Simulation summary

zinc-blende cadmium selenide by r2SCAN meta-GGA -> unit-cell volume (Z = 4) 230.8 Å³, volume per atom 28.85 Å³